Calculated properties

Formula	Symmetry	Case	Method	Remark	Result
Ag5Al6	C2/m	-	SG4	-	DOS within ~0.4 eV of EF 0.297 states/eV per atom
P4Pd2Sr3	C2/m, #12	-	r2SCAN	-	real relative permittivity (n² − k²) at 633 nm 6.2; imaginary dielectric function ε2(633 nm) 8.5
Ca3Rh8Sc	R3m, #160	-	r2SCAN	-	real relative permittivity (n² − k²) at 633 nm -18; imaginary dielectric function ε2(633 nm) 22
Ag2CaS4Sn	I-42m, #121	valence-band holes	r²SCAN + SOC	-	maximum power factor per unit relaxation time (PF/τ) at 300 K 20 ×10¹⁰ W/(m K² s); maximum power factor per unit relaxation time (PF/τ) at 600 K 47 ×10¹⁰ W/(m K² s); maximum power factor per unit relaxation time (PF/τ) at 900 K 60 ×10¹⁰ W/(m K² s)
CaGa2	P63/mmc, #194	-	r²SCAN + SOC	The undoped crystal's own electrons and holes change the coefficient by 10 μV/K or more up to 10²⁰ per cm³ at 300 K, up to 10²⁰ at 600 K and up to 10²¹ at 900 K, and the second set's often at heavier doping and lower temperature too. Those values, of which some even have their sign reversed, hang on the overlap, and on giving electrons and holes the same relaxation time. r2SCAN can close a real gap. HSE06 gives these bands no gap	undoped a-axis Seebeck coefficient at 300 K -18 uV/K; undoped a-axis Seebeck coefficient at 600 K -37 uV/K; undoped a-axis Seebeck coefficient at 900 K -51 uV/K; intrinsic c-axis thermopower at 300 K 13 uV/K; intrinsic c-axis thermopower at 600 K 20 uV/K; intrinsic c-axis thermopower at 900 K 23 uV/K
Br12Sn5Tl	C2/m, #12	-	r²SCAN+rVV10	-	total spin mag. moment incl. SO coupling 0.99 μB per formula unit
CaF6Pb	R-3, #148	-	vdW-DF-cx	doubtful: it includes the strain energy of another functional's geometry	heat of formation -2.73 eV/atom
Co4Fe	I4/m, #87	-	PBEsol	-	current-weighted average electron MFP ⟨ℓ⟩ at 300 K 44 nm; current polarization (j_maj − j_min)/(j_maj + j_min) 96 %
HfMnRh2	Fm-3m, #225	-	r²SCAN + SOC	-	m_orb(Mn) for M ∥ a 0.007 μB; m_orb(Rh) for M ∥ a 0.021 μB
C3H6AuIN2S	P21/c	-	r²SCAN+rVV10	-	average atomic basin volume of gold from Bader analysis 27.0 Å3; average atomic basin volume of carbon from Bader analysis 7.7 Å3; average atomic basin volume of nitrogen from Bader analysis 13.8 Å3; average atomic basin volume of hydrogen from Bader analysis 5.2 Å3; average atomic basin volume of sulfur from Bader analysis 25.1 Å3; average atomic basin volume of iodine from Bader analysis 46.0 Å3
RhPdP	Pnma	-	r2SCAN	-	ε″ (interband, 0.5 eV) 24; ε″ (interband, 0.75 eV) 31; ε″ (interband, 1 eV) 31; ε″ (interband, 1.25 eV) 33; ε″ (interband, 1.5 eV) 28; ε″ (interband, 2 eV) 19
La2N5TaTi	Cmc21, #36	-	r2SCAN	-	calculated direct band gap 0.85 eV; calculated energy gap including spin-orbit interaction 0.53 eV
Ag4Cu3	I4mm, #107	-	r2SCAN	-	abs. cross section per particle volume (small sphere in water, 400–700 nm) 34 μm²/μm³; abs. cross section per particle volume (small sphere in water, 700–1350 nm) 0.62 μm²/μm³
junction between Al0.9375In0.0625N and In0.25Al0.5625Ga0.1875N (substrate: GaN(0001))	-	-	HSE06 + SOC	-	conduction band lineup (In0.25Al0.5625Ga0.1875N measured from Al0.9375In0.0625N) -1.081 eV; calculated band gap Eg of Al0.9375In0.0625N 4.718 eV; calculated band gap Eg of In0.25Al0.5625Ga0.1875N 3.202 eV
Au3FrK2Sb2	R-3m, #166	-	r²SCAN+rVV10 shifted to the HSE06 gap	-	real part of the refractive index at 589 nm with the electric field perpendicular to c 4.42; nc(589 nm) 4.65
AuF7SnSr	Ima2, #46	-	r2SCAN	-	crystal density 5.90 g/cm3; energy above the lowest-energy combination of other phases 41 meV atom⁻¹; cohesive energy 4.25 eV/atom
C10H6Tl2F4N4	C2/m, #12	at 2 GPa	r²SCAN+D3(BJ)	-	volume 11.0 A^3/atom
Al4CoCuTa4	Amm2, #38	-	PBEsol	-	DOS within ~0.2 eV of EF 0.628 states/eV per atom; spin polarization near the Fermi level -0.28 %; maximum site-projected spin moment 0.280 μB
O12ReW3	Im-3m, #229	-	PET-OMat-S (machine-learned potential)	-	B0 221 GPa
cubic CdSe (110) on top of cubic InP (110)	-	-	r²SCAN+rVV10 with dielectric-dependent hybrid r²SCAN band edges	-	valence band lineup (CdSe measured from InP) -0.62 eV
AlLiNi3O5	Cm, #8	-	HSE06	-	volume 8.6 A^3/atom
CsLaNiBr6	P312	-	r²SCAN+U+rVV10	-	calculated direct band gap 3.16 eV
Ni3YZn2	Cmmm, #65	-	r2SCAN	-	worst-axis ρ0λ 14.8 ×10⁻¹⁶ Ω m²
Ga9Ho3Pd2	Immm, #71	-	r2SCAN	-	second-order elastic constant C11 174 GPa; second-order elastic constant C12 79.4 GPa; second-order elastic constant C13 59.8 GPa; second-order elastic constant C22 117 GPa; second-order elastic constant C23 84.0 GPa; second-order elastic constant C33 174 GPa
GeTe4Y2	C2/m, #12	-	r²SCAN+rVV10	-	shear modulus μ 21.8 GPa; Young's modulus 54.9 GPa; Poisson's ratio 0.26; crystal density 5.54 g/cm3; bulk modulus (K) 38.2 GPa; universal anisotropy index A^U 0.31
Al2Os	Pnma, #62	-	HSE12	-	calculated energy gap 0.00 eV
Rb2InPuBr6	P21/c	-	r²SCAN+U	-	magnetization 0.15 T
P3Sn4	R-3m, #166	-	r2SCAN	-	number of 5s electrons per tin atom in filled states 1.6; centre of gravity of the occupied Sn 5s states with respect to the Fermi energy -6.58 eV; number of 5p electrons per tin atom in filled states 2.1; number of 3p electrons per phosphorus atom in filled states 3.7; centre of gravity of the occupied P 3p states with respect to the Fermi energy -3.53 eV
(1 2 0)-oriented wurtz-stannite Cu2FeS4Si surface	-	CuS termination above FeS and CuS	r2SCAN	-	surface energy σ 0.36 J m-2
O4PdSe	C2/c, #15	-	r2SCAN	-	main component Vzz of the EFG tensor at Se 0.84 ×10²¹ V/m²; electric field gradient asymmetry η at the selenium nucleus 0.69
LiO8Os2Rb	C2/m, #12	-	HSE06	-	calculated direct band gap 1.75 eV
Al3Ca4Pd2	C2/m, #12	-	r2SCAN	-	number of 4d electrons per palladium atom in filled states 9.5; centre of gravity of the occupied Pd 4d states with respect to the Fermi energy -3.68 eV; number of 3p electrons per aluminum atom in filled states 2.7; centre of gravity of the occupied Al 3p states with respect to the Fermi energy -2.26 eV